| crystal | theory | remark | result |
|---|---|---|---|
| amorphous Tb2O3/4H-SiC | r²SCAN | a learned potential made the glass | density ρ of the insulating film 7.695 g/cm^3; electronic contribution to the insulator's dielectric constant 3.812 |
| amorphous Sm0.6Y0.4O1.5/GaN | r²SCAN | a learned potential made the glass | density ρ of the insulating film 6.279 g/cm^3; electronic contribution to the insulator's dielectric constant 3.948 |
| amorphous B0.9Si0.1O0.34N0.8/4H-SiC | r²SCAN | a learned potential made the glass | density ρ of the insulating film 1.848 g/cm^3; electronic contribution to the insulator's dielectric constant 2.858 |
| amorphous Y0.6Al0.4O1.09N0.27/4H-SiC | r²SCAN | a learned potential made the glass | density ρ of the insulating film 4.26 g/cm^3; electronic contribution to the insulator's dielectric constant 3.77 |
| amorphous Mg0.6Hf0.4O1.4/monolayer WS2 | r²SCAN | a learned potential made the glass; this method failed its lab check | density ρ of the insulating film 6.130 g/cm^3; electronic contribution to the insulator's dielectric constant 3.437 |
| amorphous Sn0.6Hf0.4O1.45N0.36/GaN | r²SCAN | a learned potential made the glass | density ρ of the insulating film 7.338 g/cm^3 |
| amorphous Hf0.6Y0.4O1.8/SiGe3 | r²SCAN | a learned potential made the glass; this method failed its lab check | density ρ of the insulating film 7.385 g/cm^3; electronic contribution to the insulator's dielectric constant 3.933 |
| amorphous Be0.9Ti0.1O1.1/Si | r²SCAN | a learned potential made the glass; this method failed its lab check | density ρ of the insulating film 2.535 g/cm^3; electronic contribution to the insulator's dielectric constant 2.956 |
| amorphous ZrxHf1−xO2 (x = 0.6)/GaP | r²SCAN | a learned potential made the glass; this method failed its lab check | density ρ of the insulating film 6.857 g/cm^3; electronic contribution to the insulator's dielectric constant 4.459 |
| amorphous P2O5/GaAs | r²SCAN | a learned potential made the glass; this method failed its lab check | density ρ of the insulating film 1.923 g/cm^3; electronic contribution to the insulator's dielectric constant 1.993 |
| amorphous In0.6Al0.4O1.5/GaN | r²SCAN | a learned potential made the glass | density ρ of the insulating film 5.283 g/cm^3; electronic contribution to the insulator's dielectric constant 3.592 |
| amorphous Zr0.9Al0.1O1.95/3C-SiC | r²SCAN | a learned potential made the glass; this method failed its lab check | density ρ of the insulating film 5.057 g/cm^3; electronic contribution to the insulator's dielectric constant 4.309 |